Simulation summary

Within r2SCAN meta-GGA, orthorhombic MgHf2O5 in Cmcm is found to have a band edge's slope at 300 K (conduction edge at a fixed lattice) of -0.47 meV/K, a band edge's zero point shift (conduction edge at a fixed lattice) of -223 meV and a band edge's shift at 300 K (conduction edge at a fixed lattice) of -302 meV.
herzenbergite (tin(II) sulfide) was studied in r2SCAN meta-GGA, where its band edge's slope at 300 K (conduction edge at a fixed lattice) equals -0.28 meV/K, its band edge's zero point shift (conduction edge at a fixed lattice) equals -41 meV and its band edge's shift at 300 K (conduction edge at a fixed lattice) equals -104 meV.
Cu2HgSiSe4 in Pmn21 was studied in r2SCAN meta-GGA, where its band edge's slope at 300 K (conduction edge at a fixed lattice) equals 0.00 meV/K, its band edge's zero point shift (conduction edge at a fixed lattice) equals -13 meV and its band edge's shift at 300 K (conduction edge at a fixed lattice) equals -10 meV.